Computed values

- Ti5MoZn2 intermetallic in I4/mmm: DFT-r2SCAN energy above the convex hull 35 meV atom⁻¹, energy of cohesion 4.14 eV per atom, N(E_F) 0.88 per eV per atom, unrenormalised electronic heat capacity coefficient 16.56 mJ/(mol K²), mass density 6.04 g/cm^3
- AgSc2O2(PO4) in P2_1/c: PET-MAD, harmonic, at constant volume, on a structure that the potential relaxed and DFT didn't MLIP harmonic C_V(298 K) 180 J/(mol K)
- Ti2Ga intermetallic in Cmcm: DFT-r2SCAN energy above the convex hull 58 meV atom⁻¹, energy of cohesion 4.47 eV per atom, N(E_F) 0.60 per eV per atom, unrenormalised electronic heat capacity coefficient 4.23 mJ/(mol K²), mass density 5.62 g/cm^3
- BaAu4Zn6 intermetallic in P-6m2: DFT-r2SCAN energy above the convex hull 45 meV atom⁻¹, energy of cohesion 2.59 eV per atom, N(E_F) 0.45 per eV per atom, unrenormalised electronic heat capacity coefficient 11.6 mJ/(mol K²), mass density 10.65 g/cm^3, ΔH_f (incl. SOC) -0.373 eV per atom
- germanium diphosphide (GeP2) in Pa-3: DFT-r2SCAN energy above the convex hull 94 meV atom⁻¹, energy of cohesion 3.47 eV per atom, N(E_F) 0.22 per eV per atom, unrenormalised electronic heat capacity coefficient 1.53 mJ/(mol K²), mass density 4.21 g/cm^3
- a-SiO2–P2O5–K2O (81 mol% SiO2, 11.9 mol% P2O5, 7.1 mol% K2O): r2SCAN+rVV10 (remark: a learned potential made the glass) S_vib at T = 300 K 1.92 k_B per atom, vibrational zero-point energy 101 meV atom⁻¹
- calcium ruthenium aluminum boride Ca2Ru2Al2B in I4/mmm: r2SCAN+rVV10, harmonic, at constant volume harmonic vibrational heat capacity at 298 K calculated with r2SCAN 151.2 J/(mol K)
- lanthanum nickel gold nitride La6NiAu2N in P2_1/c: DFT-r2SCAN energy above the convex hull 54 meV atom⁻¹, energy of cohesion 4.69 eV per atom, N(E_F) 0.79 per eV per atom, unrenormalised electronic heat capacity coefficient 18.6 mJ/(mol K²), mass density 7.81 g/cm^3, ΔH_f (incl. SOC) -0.720 eV per atom
- yttrium nickel silicide Y3Ni7Si4 in C2/m: DFT-r2SCAN energy above the convex hull 64 meV atom⁻¹, energy of cohesion 5.22 eV per atom, N(E_F) 0.52 per eV per atom, unrenormalised electronic heat capacity coefficient 17.1 mJ/(mol K²), mass density 6.44 g/cm^3
- U2Rh2Sn intermetallic in P4/mbm: DFT-r2SCAN energy above the convex hull 32 meV atom⁻¹, energy of cohesion 5.64 eV per atom, N(E_F) 1.03 per eV per atom, unrenormalised electronic heat capacity coefficient 12.20 mJ/(mol K²), mass density 12.62 g/cm^3, ΔH_f (incl. SOC) -0.654 eV per atom
- yttrium rhodium antimonide YRh2Sb in P2_1/m: DFT-r2SCAN energy above the convex hull 74 meV atom⁻¹, energy of cohesion 5.19 eV per atom, N(E_F) 0.45 per eV per atom, unrenormalised electronic heat capacity coefficient 4.28 mJ/(mol K²), mass density 9.13 g/cm^3, ΔH_f (incl. SOC) -0.795 eV per atom
- CeRhAsO in P4/nmm: DFT-r2SCAN energy above the convex hull 0.0 meV atom⁻¹, energy of cohesion 5.92 eV per atom, N(E_F) 0.83 per eV per atom, unrenormalised electronic heat capacity coefficient 7.84 mJ/(mol K²), mass density 7.98 g/cm^3